monoclinic AgMg6Sc3 (P21/m, no. 11) by r2SCAN meta-GGA => density of states at the Fermi energy 0.55 per eV per atom
Rb2U2SnSe6 (C2/m) by r²SCAN+rVV10 => ħω_p 0.46 eV, Fermi-surface rms average of vF 1.26 ×10⁵ m/s, bulk resistivity × electron mean free path 317 ×10⁻¹⁶ Ω m², lowest free-carrier plasma energy 0.02 eV, ħω_p (max) 0.69 eV, best-axis ρλ 147 ×10⁻¹⁶ Ω m²
hexagonal Al3Hf4 (P6/mmm, no. 191) by r2SCAN meta-GGA => hafnium 5d density of states at the Fermi energy per eV per hafnium atom 0.44, aluminum 3p density of states at the Fermi energy per eV per aluminum atom 0.096
monoclinic Cu2Mg3Sr2 (C2/m, no. 12) by r2SCAN meta-GGA => unsigned quadrupole coupling constant (QCC) of Cu 15.1 MHz, frequency of the uppermost Cu NQR line 7.96 MHz
Cu2AsSe2S (Cmc21) by r2SCAN meta-GGA => bare conduction-electron plasma energy Ep 2.35 eV, lowest unscreened intraband plasma energy over electric-field directions 1.74 eV, lowest volume plasmon energy Ep 8.21 eV, solar absorptivity of the opaque material 70 %, luminous transmittance T_lum for a 10 nm thin film 58 %, width of the hyperbolic region 0.00 eV
monoclinic V2PuBaO8 (C2/m, no. 12) by r2SCAN meta-GGA => V/N 17.1 Å^3/atom
tetragonal AuPt4Sc5 (P4/mmm, no. 123) by r2SCAN meta-GGA => L* (CIELAB colour) 74, a* 4, colour coordinate b* 39, C* (CIELAB color) 39
HfPtGa2 (Cmcm) by r2SCAN meta-GGA => Ga-site Vzz 2.62 ×10²¹ V/m², asymmetry parameter of the electric field gradient at Ga 0.38
rhombohedral CrRbSe2 (R-3m, no. 166) by PBEsol+SOC => highest spin moment of any atom 2.997 Bohr magnetons, magnitude of the largest atomic orbital magnetic moment 0.002 Bohr magnetons
Mg2Ir (Cmcm) by r2SCAN meta-GGA => elastic shear modulus 54.5 GPa, elastic modulus (E) 140 GPa, Poisson's ratio (μ) 0.29, D_calc 8.30 g cm⁻³, bulk modulus (K) 109 GPa, universal anisotropy factor AU 0.54
trigonal Hg3Zn3Se5Te (P3m1, no. 156) by r²SCAN+SOC => enthalpy of formation -0.49 eV/atom
tetragonal RhRu2V (P4/mmm, no. 123) by r2SCAN meta-GGA => V 3d orbital occupancy per atom 3.8, occupied V 3d band centre relative to EF -2.14 eV, Ru 4d orbital occupancy per atom 7.2, occupied Ru 4d band centre relative to EF -2.87 eV, Rh 4d orbital occupancy per atom 8.2, occupied Rh 4d band centre relative to EF -3.25 eV
Cd3Mg3Se5Te (P3m1) by DFT (PBEsol) => direction-averaged hole mass mh (harmonic mean) 0.429 m_e
orthorhombic BaRbBr3 (1 0 0) (Pmmn, no. 59), 4.9-Å-thick slab by r2SCAN meta-GGA => surface EA 1.87 eV
PtCuPTe2 (Cmc21) by r2SCAN meta-GGA => lattice parameter along the a axis 3.987 Å, cell parameter along the b axis 17.34 Å, cell parameter along the c axis 6.252 Å, D_calc 8.375 g cm⁻³, average nearest-neighbor distance ⟨dNN⟩ 2.485 Å
cristobalite-type BPO4 (I-4), at 600 K by r2SCAN meta-GGA => lattice contribution to the thermal conductivity along a within one grain of size 100 nm 17 W/m-K, grain-interior phonon thermal conductivity parallel to b at 100 nm grain size 17 W/m-K, intragranular κ_lat along the c axis (grain size 100 nm) 15 W/m-K
filled skutterudite Fe4EuSb12 by r2SCAN meta-GGA => 1D u_rms(Eu) at 298 K 0.119 Å, 1D u_rms(Fe) at 298 K 0.068 Å, 1D u_rms(Sb) at 298 K 0.078 Å
monoclinic ordered Sc2Se0.5S2.5 (C2/m, no. 12), Cl substitutional on S, 4i site at (0.34, 0, 0.67), under the growth conditions most favorable for the defect by r²SCAN with HSE06 band edges (remark: Its formation energy is below zero at every Fermi level, so either the crystal takes up this defect in bulk, or a competing phase that would limit it isn't listed) => formation energy at the VBM for charge state +1 -1.86 eV, formation energy at the VBM for charge state 0 -0.89 eV
rhombohedral CrTi2N (R-3m, no. 166) by PET-OMat-S (machine-learned potential) => softest optical mode frequency at q = 0 (negative if unstable) 83.46 cm^-1
GeTe (11-20) (R3m)/ZnTe (110) (F-43m) by r²SCAN+rVV10 with HSE06 band edges => band offset CBM(GeTe) − CBM(ZnTe) -0.743 eV
monoclinic Zr8O3N (0 0 1) (C2/m, no. 12), a half-occupied layer of O termination above 2 Zr by r2SCAN meta-GGA => work function Φ 3.80 eV
tetragonal RuTiSr3O7 (I4mm, no. 107) by r2SCAN meta-GGA => mean atoms-in-molecules (AIM) basin volume for Sr 16.1 Å³, mean atoms-in-molecules (AIM) basin volume for Ti 6.7 Å³, mean atoms-in-molecules (AIM) basin volume for Ru 10.1 Å³, mean atoms-in-molecules (AIM) basin volume for O 13.0 Å³
rhombohedral ordered Mg0.8Hg0.2S (R3m, no. 160), H at an interstitial site, under the most favorable growth conditions for the defect by r²SCAN with HSE06 band edges => formation energy at the VBM for charge state +1 0.07 eV, formation energy at the VBM for charge state -1 3.29 eV
tetragonal B2PAs (I-42d, no. 122), -1.5% axial strain in the [110] direction by PET-MAD-S 1.6 (machine-learned potential) => V/N 12.5 Å^3/atom